* substitutional Bi on the Ge/Si site at the C49-TiSi2(010)/Si0.5Ge0.5(001) interface, incorporated dose: 0.81x10^14 at/cm2: DFT-r2SCAN (remark: an idealized interface; this method failed its lab check) n-SBH shift relative to the undoped interface 0.03 eV
* triclinic KRhAs2O7 in #2: DFT-r2SCAN EFG V_zz (Rh) 2.44 ×10²¹ V/m², asymmetry parameter of the electric field gradient at Rh 0.55
* rhombohedral Ca2PI in #166: r2SCAN+rVV10 computed minimum vertical gap between the valence and conduction bands 2.17 eV, computed E_gap with SO coupling 1.86 eV
* Hf2C in Fd-3m: DFT-PBEsol near-Fermi-level density of states (DOS, window half-width ≈ 0.4 eV) 0.375 states/eV per atom
* La4C2Cl5 in Immm: r2SCAN+rVV10 light transmittance τ_v of a 10 nm layer 55 %, spectral width of the hyperbolic regime 0.71 eV, ⟨ε_2^inter⟩ (800–2500 nm) 2.2
* cubic aluminum in #223: DFT-r2SCAN 3p-projected local density of states at the Fermi level per eV per aluminum atom 0.27
* orthorhombic Ti3Mo3Si4 in #38: DFT-PBEsol Debye temperature from elastic wave velocities 588.8 K
* Ag2HfAs2O6 in C2/m, electrons: HSE06 + spin-orbit coupling Seebeck coefficient α for a doping density of 1e+18/cm³ at 300 K -420 μV K⁻¹, Seebeck coefficient α for a doping density of 1e+19/cm³ at 300 K -228 μV K⁻¹, Seebeck coefficient α for a doping density of 1e+20/cm³ at 300 K -78 μV K⁻¹, Seebeck coefficient α for a doping density of 1e+21/cm³ at 300 K -24 μV K⁻¹
* α-quartz silicon dioxide, complex formed by an O vacancy and an O vacancy (V_{O}–V_{O}): DFT-r2SCAN (0/-) defect level above the top of the valence band 6.37 eV
* tetragonal MnFe5P in #123: PBEsol+DMFT computed bandgap 0.00 eV
* orthorhombic Sm3Cu4Ge4 in #71: DFT-r2SCAN stiffness matrix element C11 198 GPa, stiffness matrix element C12 72.2 GPa, stiffness matrix element C13 53.6 GPa, stiffness matrix element C22 176 GPa, stiffness matrix element C23 46.9 GPa, stiffness matrix element C33 206 GPa
* K3SmGa3B12S12I in P6322, at 300 K: DFT-r2SCAN intragrain lattice thermal conductivity along a for a grain size of 100 nm 0.35 W/mK, κ_L along b in a single 100 nm grain 0.35 W/mK, κ_L ∥ c (within one 100 nm grain) 0.65 W/mK
* In3Al2GaP6 in C2/m: DFT-PBEsol a 6.494 angstrom, b 11.18 angstrom, length of lattice vector c 6.388 angstrom, volumetric mass density 4.970 g cm⁻³, mean nearest-neighbour distance 2.577 angstrom, lattice parameter β (conventional cell) 109.6 deg
* Sc2YAlN4 in P3m1: DD-PBE0 computed smallest valence-to-conduction band gap at the same k-point 2.921 eV
* triclinic Ho2(C2O4)(HPO3)2·4H2O in #2: DFT-r2SCAN EFG V_zz (C) 3.90 ×10²¹ V/m², asymmetry parameter of the electric field gradient at C 0.32, EFG V_zz (P) 2.48 ×10²¹ V/m², asymmetry parameter of the electric field gradient at P 0.89
* monoclinic Ca3YTi4O12(0 0 1) surface in #6, outermost layer 2 O, subsurface Y and, on the other side, outermost layer 2 O, subsurface Ca: DFT-r2SCAN average surface energy 1.38 J m⁻², mean surface stress (f_xx + f_yy)/2 (tension positive) 0.0 N/m
* hexagonal LaNiSi in #194: DFT-r2SCAN R(450 nm) 45 %, R(550 nm) 48 %, R(633 nm) 45 %, R(650 nm) 46 %
* monoclinic MoO2(010)/BaMg2Bi2(0001) interface: r2SCAN+rVV10 shortest interfacial contact distance 1.96 angstrom
* Sr2MgP2 in Ibam: r2SCAN+rVV10 mean atoms-in-molecules (AIM) basin volume for Sr 20.7 Å³, mean atoms-in-molecules (AIM) basin volume for Mg 6.2 Å³, mean atoms-in-molecules (AIM) basin volume for P 42.0 Å³
* hexagonal Zr6TiGa2 in #189: DFT-r2SCAN unscreened free-carrier plasma energy ħω_p 2.86 eV, lowest plasmon energy ħω_pl 16.08 eV, −Re(ε)/Im(ε) at a wavelength of 633 nm 0.13, percentage of solar radiation absorbed by an opaque slab 41 %, light transmittance τ_v of a 10 nm layer 23 %, spectral width of the hyperbolic regime 0.00 eV
* orthorhombic La3Ag11 in #71: r2SCAN+rVV10 formation energy -0.20 eV/atom
* Au2AgPdIn2 in C2: DFT-PBEsol (remark: doubtful: the cells may differ in a second way, such as a distortion that only some of them made, so their differences needn't come from the stated change; without LO-TO splitting) top zone-centre optical mode 163 cm-1
* triclinic K3AlAs2 in #2, interstitial As (As_{i}), at the allowed chemical potentials that minimize its formation energy: r2SCAN+rVV10 with HSE06 band edges (remark: further charges may be stable) E_form (E_F at midgap) 0.36 eV
* rhombohedral KSr7As3Te3 in #146, neutral Te vacancy (V_{Te}), Te-rich limit: r2SCAN+rVV10 formation energy E_f 4.53 eV
* monoclinic Ba11Cd6Sb12 in #12: r2SCAN+rVV10 atomic volume 36.1 Å3/atom
* orthorhombic Ba3Pd3Zn in #63: DFT-r2SCAN 5d-projected local density of states at the Fermi level per eV per barium atom 0.70, 4d-projected local density of states at the Fermi level per eV per palladium atom 0.16, 3d-projected local density of states at the Fermi level per eV per zinc atom 0.007
* tetragonal CoPdCu2N in #123: DFT-r2SCAN (remark: doubtful: the run may have ended in a false, metastable or unconverged electronic or spin state) lowest zone-center optical phonon frequency (negative if imaginary) 120.4 cm-1
* tetragonal CsBr4Cl in #141: r2SCAN+rVV10 mean atoms-in-molecules (AIM) basin volume for Cs 42.5 Å³, mean atoms-in-molecules (AIM) basin volume for Br 37.5 Å³, mean atoms-in-molecules (AIM) basin volume for Cl 26.6 Å³
* CuHg2InS4 in Pmn21, F on S's site, site 2a at 0 0.16 0.65, in the growth that favours it most: r2SCAN with HSE06 band edges energy of formation for net charge +1 with the electron chemical potential at the VBM 0.24 eV, energy of formation for net charge 0 with the electron chemical potential at the VBM 0.95 eV, energy of formation for net charge -1 with the electron chemical potential at the VBM 1.94 eV
* tetragonal BaLa2MnS5(1 0 2) surface in #140, outermost layer La, subsurface S: DFT-r2SCAN La surface-atom displacement along the outward normal, referenced to the slab center -0.34 angstrom
* orthorhombic BaMn2O3 in #71: r2SCAN+U effective electron mass in the a direction 0.43 m_0, effective mass of electrons along the crystallographic b axis 0.48 m_0, electron effective mass along c 0.49 m_0
* monoclinic La6SbTe5 in #12: r2SCAN+rVV10 atomic volume 33.9 Å3/atom